Within PET-OMat-S (machine-learned potential), CoReS4 in Cmmm is found to have a volume of 17.0 Å³ per atom.